Simulation summary

compound & symmetry & case & theory & remark & result \\
\hline
B2 VRu & - & - & r2SCAN-L & - & near-Fermi-level density of states (DOS, window half-width ≈ 0.4 eV) 1.705 states/eV per atom \\
monoclinic ZrTiSe$_{3}$Te & No. 6 & substitutional As on the Te site (next to 2 Ti and 1 Zr), 1/4 substitution & DFT-r2SCAN & - & near-Fermi-level density of states (DOS, window half-width ≈ 0.4 eV) 0.272 states/eV per atom \\
rock-salt scandium monoselenide & - & - & DFT-PBEsol & - & near-Fermi-level density of states (DOS, window half-width ≈ 0.4 eV) 0.620 states/eV per atom \\
tetragonal Y$_{2}$ScZn & No. 99 & - & vdW-DF2 & - & near-Fermi-level density of states (DOS, window half-width ≈ 0.4 eV) 1.338 states/eV per atom \\
tetragonal ZrTi$_{2}$Pd$_{5}$ & No. 123 & - & DFT-HSE06 & - & near-Fermi-level density of states (DOS, window half-width ≈ 0.4 eV) 0.470 states/eV per atom \\
monoclinic La$_{4}$BiAs$_{2}$Se & No. 10 & substitutional W on the Bi site, 1/4 substitution & DFT-HSE06 & - & near-Fermi-level density of states (DOS, window half-width ≈ 0.4 eV) 0.188 states/eV per atom \\
trigonal Ba$_{3}$CaFeRuO$_{9}$ & No. 156 & - & DFT-PBEsol & - & near-Fermi-level density of states (DOS, window half-width ≈ 0.4 eV) 0.533 states/eV per atom; spin polarization P close to the Fermi level -5.18 % \\
cubic V$_{2}$Pd & No. 227 & substitutional Cd on the Pd site, 1/8 substitution & DFT-HSE06 & - & near-Fermi-level density of states (DOS, window half-width ≈ 0.4 eV) 0.646 states/eV per atom \\
hexagonal Cs$_{4}$RbKBi$_{2}$ & No. 174 & - & N12 & - & near-Fermi-level density of states (DOS, window half-width ≈ 0.4 eV) 0.869 states/eV per atom \\
Ca3MgAg2Tl6Al3 & F222 & - & SOGGA11 & - & near-Fermi-level density of states (DOS, window half-width ≈ 0.4 eV) 0.307 states/eV per atom \\
V3C2Si & P63/mmc & - & DFT-r2SCAN & - & near-Fermi-level density of states (DOS, window half-width ≈ 0.4 eV) 0.673 states/eV per atom \\
orthorhombic Y$_{2}$Mn$_{3}$RuSi$_{4}$ & No. 21 & - & HISS & - & near-Fermi-level density of states (DOS, window half-width ≈ 0.4 eV) 0.238 states/eV per atom; spin polarization P close to the Fermi level 10.77 %; maximum atom-resolved spin moment 4.288 μ_B \\
tetragonal ScZr$_{3}$Cu$_{4}$ & No. 139 & ordering with I4/mmm symmetry, 50% of pairs unlike & DFT (LDA) & - & near-Fermi-level density of states (DOS, window half-width ≈ 0.4 eV) 1.120 states/eV per atom \\
hexagonal Zr$_{2}$PdAl$_{3}$ & No. 194 & substitutional Au on the Pd site, 1/6 substitution & DFT-PBEsol & - & near-Fermi-level density of states (DOS, window half-width ≈ 0.4 eV) 0.822 states/eV per atom \\
hexagonal TiNb$_{2}$Zn$_{6}$ & No. 191 & neutral interstitial H, 27-atom host supercell & DFT-r2SCAN & - & near-Fermi-level density of states (DOS, window half-width ≈ 0.4 eV) 0.461 states/eV per atom \\
orthorhombic Ca$_{2}$PdZn$_{7}$ & No. 21 & - & DFT-r2SCAN & doubtful & near-Fermi-level density of states (DOS, window half-width ≈ 0.4 eV) 0.368 states/eV per atom \\
TiSSe & P3m1 & - & rVV10 & - & near-Fermi-level density of states (DOS, window half-width ≈ 0.4 eV) 0.531 states/eV per atom \\
tetragonal Cu$_{2}$InBi$_{2}$Se$_{2}$O$_{4}$ & No. 139 & substitutional Sn on the Bi site, 1/8 substitution & DFT-r2SCAN & - & near-Fermi-level density of states (DOS, window half-width ≈ 0.4 eV) 0.238 states/eV per atom \\
Hf2TaS4Te2 & P3m1 & Nb substituting for Ta, 1 in 4 & rVV10 & - & near-Fermi-level density of states (DOS, window half-width ≈ 0.4 eV) 0.391 states/eV per atom \\
monoclinic Sc$_{6}$In$_{3}$PN$_{2}$ & No. 12 & - & DFT-r2SCAN & - & near-Fermi-level density of states (DOS, window half-width ≈ 0.4 eV) 0.405 states/eV per atom; highest phonon frequency at q = 0 for the cell used in the calculation 448.5 cm-1; mixing energy relative to Sc$_{2}$InN and Sc$_{2}$InP in the R$\bar{3}$m structure 31.55 meV atom⁻¹ \\
IrNi4 & I4/m & - & MS-B86bl & - & near-Fermi-level density of states (DOS, window half-width ≈ 0.4 eV) 1.366 states/eV per atom; spin polarization P close to the Fermi level -18.12 %; maximum atom-resolved spin moment 0.578 μ_B \\
tetragonal Hf$_{3}$Zr$_{3}$Ru$_{4}$Ir$_{2}$ & No. 123 & - & r2SCAN+rVV10 & - & near-Fermi-level density of states (DOS, window half-width ≈ 0.4 eV) 0.529 states/eV per atom \\
trigonal Zr$_{3}$RuRh$_{2}$ & No. 164 & substitutional Sc on the Zr site (next to 5 Rh and 3 Ru), 1/18 substitution & DFT-HSE06 & - & near-Fermi-level density of states (DOS, window half-width ≈ 0.4 eV) 0.668 states/eV per atom \\
tetragonal NbSiAs & No. 129 & - & DFT-PBEsol & - & near-Fermi-level density of states (DOS, window half-width ≈ 0.4 eV) 0.233 states/eV per atom \\
tetragonal Mg$_{6}$In$_{2}$N & No. 123 & substitutional Al on the In site, 1/8 substitution & DFT-HSE06 & - & near-Fermi-level density of states (DOS, window half-width ≈ 0.4 eV) 0.270 states/eV per atom \\
rhombohedral Pt$_{3}$AuBi$_{8}$ & No. 148 & - & DFT-PBEsol & - & near-Fermi-level density of states (DOS, window half-width ≈ 0.4 eV) 0.396 states/eV per atom \\
tetragonal Ta$_{2}$Se & No. 129 & - & DFT-HSE06 & - & near-Fermi-level density of states (DOS, window half-width ≈ 0.4 eV) 0.495 states/eV per atom \\
hexagonal Nb$_{2}$CuAl$_{3}$ & No. 194 & substitutional Pd on the Cu site, x_Pd = 16.7% & HISS & - & near-Fermi-level density of states (DOS, window half-width ≈ 0.4 eV) 0.215 states/eV per atom \\
TiMoSi & Ima2 & - & DFT-PBEsol & - & near-Fermi-level density of states (DOS, window half-width ≈ 0.4 eV) 0.772 states/eV per atom; Voigt–Reuss–Hill shear modulus 112.1 GPa; polycrystalline Young's modulus (Hill) 283.7 GPa; highest phonon frequency at q = 0 for the cell used in the calculation 472.1 cm-1; mixing energy relative to Ti$_{2}$Si and Mo$_{2}$Si in the I4/mcm structure -58.10 meV atom⁻¹; ν$_{VRH}$ 0.265 \\
trigonal Zr$_{3}$NbGa$_{2}$C$_{2}$ & No. 164 & - & DFT-PBEsol & - & near-Fermi-level density of states (DOS, window half-width ≈ 0.4 eV) 0.374 states/eV per atom \\
Sc4GeN3 & P63/mmc & Sn substituting for Ge, 25% Sn & DFT-r2SCAN & - & near-Fermi-level density of states (DOS, window half-width ≈ 0.4 eV) 0.182 states/eV per atom \\
tetragonal InGaAlTe$_{4}$ & No. 113 & ordering with P$\bar{4}$ symmetry, 33% of pairs unlike & DFT-r2SCAN & - & near-Fermi-level density of states (DOS, window half-width ≈ 0.4 eV) 0.258 states/eV per atom \\